Calculated properties

* a-Ni0.77Y0.23: r2SCAN (remark: a learned potential made the glass) harmonic specific heat at 100 K 0.242 J/(g K), harmonic specific heat at 150 K 0.304 J/(g K), harmonic specific heat at 200 K 0.334 J/(g K), harmonic specific heat at 250 K 0.349 J/(g K), harmonic specific heat at room temperature 0.358 J/(g K), harmonic specific heat at 400 K 0.368 J/(g K)
* non-crystalline Se0.37S0.31As0.19Te0.13: r2SCAN+rVV10 (remark: a learned potential made the glass) harmonic specific heat at 100 K 0.237 J/(g K), harmonic specific heat at 150 K 0.284 J/(g K), harmonic specific heat at 200 K 0.310 J/(g K), harmonic specific heat at 250 K 0.324 J/(g K), harmonic specific heat at room temperature 0.333 J/(g K), harmonic specific heat at 400 K 0.343 J/(g K)
* non-crystalline Hf0.41Zr0.32Al0.27O1.86: r2SCAN+rVV10 (remark: a learned potential made the glass) harmonic specific heat at 500 K 0.452 J/(g K), harmonic specific heat at 600 K 0.469 J/(g K)
* amorphous Hf62Zr38 oxynitride with 47% N: r2SCAN+rVV10 (remark: a learned potential made the glass) harmonic specific heat at 100 K 0.122 J/(g K), harmonic specific heat at 150 K 0.182 J/(g K), harmonic specific heat at 200 K 0.229 J/(g K), harmonic specific heat at 250 K 0.265 J/(g K), harmonic specific heat at room temperature 0.291 J/(g K), harmonic specific heat at 400 K 0.325 J/(g K)
* non-crystalline C0.48B0.26N0.26 (2.574 g/cm3): r2SCAN+rVV10 (remark: a learned potential made the glass) harmonic specific heat at 100 K 0.137 J/(g K), harmonic specific heat at 150 K 0.292 J/(g K), harmonic specific heat at 200 K 0.465 J/(g K), harmonic specific heat at 250 K 0.637 J/(g K), harmonic specific heat at room temperature 0.800 J/(g K), harmonic specific heat at 400 K 1.08 J/(g K)
* amorphous As33Sb32Te35: r2SCAN+rVV10 (remark: a learned potential made the glass) harmonic specific heat at 500 K 0.228 J/(g K), harmonic specific heat at 600 K 0.228 J/(g K)
* amorphous Si77B23 oxide: r2SCAN+rVV10 (remark: a learned potential made the glass) harmonic specific heat at 100 K 0.275 J/(g K), harmonic specific heat at 150 K 0.424 J/(g K), harmonic specific heat at 200 K 0.552 J/(g K), harmonic specific heat at 250 K 0.662 J/(g K), harmonic specific heat at room temperature 0.757 J/(g K), harmonic specific heat at 400 K 0.906 J/(g K)
* non-crystalline Zr0.93La0.07O1.96: r2SCAN+rVV10 (remark: a learned potential made the glass) harmonic specific heat at 500 K 0.527 J/(g K), harmonic specific heat at 600 K 0.544 J/(g K)
* non-crystalline Si0.58Zn0.27La0.15O1.65: r2SCAN+rVV10 (remark: a learned potential made the glass) harmonic specific heat at 500 K 0.677 J/(g K), harmonic specific heat at 600 K 0.712 J/(g K)
* amorphous Al53Hf47 oxynitride with 42% N: r2SCAN+rVV10 (remark: a learned potential made the glass) harmonic specific heat at 100 K 0.128 J/(g K), harmonic specific heat at 150 K 0.201 J/(g K), harmonic specific heat at 200 K 0.264 J/(g K), harmonic specific heat at 250 K 0.314 J/(g K), harmonic specific heat at room temperature 0.353 J/(g K), harmonic specific heat at 400 K 0.405 J/(g K)
* amorphous Hf49Zr29Al22 oxide: r2SCAN+rVV10 (remark: a learned potential made the glass) harmonic specific heat at 500 K 0.423 J/(g K), harmonic specific heat at 600 K 0.439 J/(g K)
* non-crystalline aluminum magnesium boron oxynitride (Al0.61Mg0.23B0.16O0.594N0.527): r2SCAN+rVV10 (remark: a learned potential made the glass) harmonic specific heat at 500 K 1.06 J/(g K), harmonic specific heat at 600 K 1.12 J/(g K)
* amorphous B66N26C8 at 3.087 g/cm³: r2SCAN+rVV10 (remark: a learned potential made the glass; the glass is under strong stress) harmonic specific heat at 500 K 1.42 J/(g K), harmonic specific heat at 600 K 1.59 J/(g K)
* non-crystalline aluminum silicon oxynitride (Al0.5Si0.5O1.548N0.135): r2SCAN+rVV10 (remark: a learned potential made the glass) harmonic specific heat at 500 K 0.990 J/(g K), harmonic specific heat at 600 K 1.05 J/(g K)
* amorphous Zn43In33Sn24 oxide: r2SCAN+rVV10 (remark: a learned potential made the glass) harmonic specific heat at 500 K 0.466 J/(g K), harmonic specific heat at 600 K 0.479 J/(g K)
* a-W-Zr (25 at.% Zr, balance W): r2SCAN (remark: a learned potential made the glass; some cells are partly ordered) harmonic specific heat at 100 K 0.112 J/(g K), harmonic specific heat at 150 K 0.133 J/(g K), harmonic specific heat at 200 K 0.142 J/(g K), harmonic specific heat at 250 K 0.146 J/(g K), harmonic specific heat at room temperature 0.149 J/(g K), harmonic specific heat at 400 K 0.152 J/(g K)
* non-crystalline Hf0.48Al0.28Si0.24O1.86: r2SCAN+rVV10 (remark: a learned potential made the glass) harmonic specific heat at 100 K 0.141 J/(g K), harmonic specific heat at 150 K 0.220 J/(g K), harmonic specific heat at 200 K 0.285 J/(g K), harmonic specific heat at 250 K 0.337 J/(g K), harmonic specific heat at room temperature 0.377 J/(g K), harmonic specific heat at 400 K 0.433 J/(g K)
* a-Fe0.64B0.27Hf0.09: r2SCAN (remark: a learned potential made the glass) harmonic specific heat at 500 K 0.422 J/(g K), harmonic specific heat at 600 K 0.430 J/(g K)
* non-crystalline SiO2-PbO (molar ratio 43.1:56.9): r2SCAN+rVV10 (remark: a learned potential made the glass) harmonic specific heat at 100 K 0.155 J/(g K), harmonic specific heat at 150 K 0.203 J/(g K), harmonic specific heat at 200 K 0.239 J/(g K), harmonic specific heat at 250 K 0.267 J/(g K), harmonic specific heat at room temperature 0.290 J/(g K), harmonic specific heat at 400 K 0.323 J/(g K)
* a-Co0.71P0.17Nb0.12: r2SCAN (remark: a learned potential made the glass) harmonic specific heat at 500 K 0.413 J/(g K), harmonic specific heat at 600 K 0.417 J/(g K)
* non-crystalline aluminum silicon oxynitride (Al0.88Si0.12O0.624N0.624): r2SCAN+rVV10 (remark: a learned potential made the glass) harmonic specific heat at 500 K 1.00 J/(g K), harmonic specific heat at 600 K 1.06 J/(g K)
* non-crystalline tin zinc oxide (Zn/(Sn+Zn) = 0.21): r2SCAN+rVV10 (remark: a learned potential made the glass) harmonic specific heat at 100 K 0.166 J/(g K), harmonic specific heat at 150 K 0.246 J/(g K), harmonic specific heat at 200 K 0.308 J/(g K), harmonic specific heat at 250 K 0.355 J/(g K), harmonic specific heat at room temperature 0.389 J/(g K), harmonic specific heat at 400 K 0.432 J/(g K)
* non-crystalline Zr0.45Sc0.29Ta0.19Mg0.07O1.88: r2SCAN+rVV10 (remark: a learned potential made the glass) harmonic specific heat at 100 K 0.170 J/(g K), harmonic specific heat at 150 K 0.271 J/(g K), harmonic specific heat at 200 K 0.350 J/(g K), harmonic specific heat at 250 K 0.408 J/(g K), harmonic specific heat at room temperature 0.450 J/(g K), harmonic specific heat at 400 K 0.504 J/(g K)
* non-crystalline Ta0.73Al0.27O2.23: r2SCAN+rVV10 (remark: a learned potential made the glass) harmonic specific heat at 100 K 0.136 J/(g K), harmonic specific heat at 150 K 0.203 J/(g K), harmonic specific heat at 200 K 0.256 J/(g K), harmonic specific heat at 250 K 0.297 J/(g K), harmonic specific heat at room temperature 0.329 J/(g K), harmonic specific heat at 400 K 0.372 J/(g K)
* non-crystalline Te0.78Ge0.22: r2SCAN+rVV10 (remark: a learned potential made the glass) harmonic specific heat at 100 K 0.175 J/(g K), harmonic specific heat at 150 K 0.195 J/(g K), harmonic specific heat at 200 K 0.203 J/(g K), harmonic specific heat at 250 K 0.208 J/(g K), harmonic specific heat at room temperature 0.210 J/(g K), harmonic specific heat at 400 K 0.213 J/(g K)
* non-crystalline silicon-nitrogen-hydrogen (36 at.% Si, 29 at.% N and 35 at.% H, 2.274 g/cm3): r2SCAN+rVV10 (remark: a learned potential made the glass) harmonic specific heat at 100 K 0.234 J/(g K), harmonic specific heat at 150 K 0.399 J/(g K), harmonic specific heat at 200 K 0.557 J/(g K), harmonic specific heat at 250 K 0.703 J/(g K), harmonic specific heat at room temperature 0.832 J/(g K), harmonic specific heat at 400 K 1.03 J/(g K)
* non-crystalline Se0.52Ge0.22Si0.14Te0.12: r2SCAN+rVV10 (remark: a learned potential made the glass) harmonic specific heat at 100 K 0.212 J/(g K), harmonic specific heat at 150 K 0.255 J/(g K), harmonic specific heat at 200 K 0.279 J/(g K), harmonic specific heat at 250 K 0.294 J/(g K), harmonic specific heat at room temperature 0.303 J/(g K), harmonic specific heat at 400 K 0.313 J/(g K)
* non-crystalline Te0.58As0.36Ga0.06: r2SCAN+rVV10 (remark: a learned potential made the glass) harmonic specific heat at 100 K 0.184 J/(g K), harmonic specific heat at 150 K 0.209 J/(g K), harmonic specific heat at 200 K 0.220 J/(g K), harmonic specific heat at 250 K 0.226 J/(g K), harmonic specific heat at room temperature 0.229 J/(g K), harmonic specific heat at 400 K 0.233 J/(g K)
* non-crystalline Si0.54P0.3Ti0.16O2.15: r2SCAN+rVV10 (remark: a learned potential made the glass) harmonic specific heat at 500 K 0.932 J/(g K), harmonic specific heat at 600 K 0.991 J/(g K)
* a-Zr0.57Ir0.26Ta0.17: r2SCAN (remark: a learned potential made the glass) harmonic specific heat at 500 K 0.185 J/(g K), harmonic specific heat at 600 K 0.186 J/(g K)
* non-crystalline La0.38Nb0.34Hf0.28O1.98: r2SCAN+rVV10 (remark: a learned potential made the glass) harmonic specific heat at 500 K 0.404 J/(g K), harmonic specific heat at 600 K 0.416 J/(g K)
* non-crystalline silicon-boron-nitrogen-hydrogen (16 at.% Si, 36 at.% B, 27 at.% N and 21 at.% H, 2.786 g/cm3): r2SCAN+rVV10 (remark: a learned potential made the glass; the glass is under strong stress) harmonic specific heat at 100 K 0.161 J/(g K), harmonic specific heat at 150 K 0.337 J/(g K), harmonic specific heat at 200 K 0.523 J/(g K), harmonic specific heat at 250 K 0.703 J/(g K), harmonic specific heat at room temperature 0.866 J/(g K), harmonic specific heat at 400 K 1.13 J/(g K)